DFT results

Ca3Cr2O12Si3 [#230] by r2SCAN+U, at 300 K with vibrations → unit-cell volume 1750 Å³, number of formula units Z 8, volume per atom 10.94 Å³
PdRb2Sb2 [#63] by r2SCAN+rVV10 → unit-cell volume 693.8 Å³, number of formula units Z 4
Fe3Ge [#194] by SevenNet-l3i5 (machine-learned potential) → unit-cell volume 96.23 Å³, number of atoms in the cell 8
baddeleyite-type O2Ti [#14] by MACE-MPA-0 (machine-learned potential) → unit-cell volume 119.7 Å³, number of formula units Z 4
Fe2NiTi3 [#123] by r²SCAN → unit-cell volume 77.36 Å³, number of atoms in the cell 6
Ba5GaI4 [#87] by r2SCAN+rVV10 → unit-cell volume 855.0 Å³, number of formula units Z 2
Zr2As [P4/nmm] by r2SCAN+rVV10 → unit-cell volume 118.0 Å³, number of formula units Z 2
CdEuGeSe4 [#40] by BLYP → unit-cell volume (28 atoms) 852.0 Å³
Li4NiO6Os [#5] by r2SCAN+U → unit-cell volume 212.2 Å³, number of atoms in the cell 24, volume per atom 8.840 Å³
BaPdTe [#216] by WC → unit-cell volume 351.6 Å³, number of formula units Z 4
hexagonal close-packed La by WC → unit-cell volume 69.93 Å³, number of atoms in the cell 2
FeHgSn2 [#1] by r²SCAN → unit-cell volume (Z = 20) 2198 Å³
MgPd2Zr [#123] by PET-OMAD-S (machine-learned potential) → unit-cell volume 68.26 Å³, number of atoms in the cell 4
PSe3Y [#2] by r2SCAN+rVV10 → unit-cell volume (20 atoms) 497.4 Å³
Co3Ge2Si2 [#8] by r²SCAN → unit-cell volume 182.9 Å³, number of atoms in the cell 14
TaCo2B4 [Immm] by r²SCAN → unit-cell volume 116.9 Å³, number of atoms in the cell 14, volume per atom 8.350 Å³
ZnMn2O4 [I41/amd] by SCAN → unit-cell volume (Z = 4) 299.0 Å³, volume per atom 10.68 Å³
CoNiO3 [#148] by PBEsol → unit-cell volume (hexagonal axes) 257.5 Å³, number of formula units Z 6
Al3AsGaSb3 [#31] by r2SCAN+rVV10 → unit-cell volume 436.6 Å³, number of formula units Z 2
PtSe2 [P-3m1] by RPBE (remark: it relaxed far from the starting structure) → unit-cell volume 98.28 Å³, number of formula units Z 1
Pd2Si [R-3m] by MS1 → unit-cell volume (hexagonal axes) 262.1 Å³, number of formula units Z 6
CuSn4 [#125] by r²SCAN → unit-cell volume 241.6 Å³, number of atoms in the cell 10
ordered Ba0.5Sr0.5PtSi [#187] by r²SCAN → unit-cell volume 586.5 Å³, number of atoms in the cell 24
AgBiO8W2 [#12] by MACE-MPA-0 (machine-learned potential) → unit-cell volume 687.6 Å³, number of atoms in the cell 48, volume per atom 14.33 Å³
ordered Sn0.25Ge0.75O2 [#10] by r²SCAN → unit-cell volume (12 atoms) 119.7 Å³
B2Mn5 [#15] by r²SCAN (remark: doubtful) → unit-cell volume 298.9 Å³, number of formula units Z 4
CuGaHg2SSe3 [#1] by r²SCAN → unit-cell volume 196.5 Å³, number of formula units Z 1, volume per atom 24.56 Å³
CaF2 [#191] by r²SCAN → unit-cell volume (9 atoms) 134.1 Å³
AgCl [#216] by r²SCAN → unit-cell volume 214.7 Å³, number of formula units Z 4, volume per atom 26.83 Å³
GeMnO3 [R-3] by LDA → unit-cell volume (hexagonal axes) 365.3 Å³, number of atoms in the cell 30, volume per atom 12.18 Å³
Zn6S5Se [P3m1] by PET-MAD-S 1.6 (machine-learned potential) → unit-cell volume (12 atoms) 241.2 Å³, volume per atom 20.10 Å³
Hf3Se4Te2 [#156] by HSE06+D3(BJ) → unit-cell volume 226.8 Å³, number of formula units Z 1, volume per atom 25.20 Å³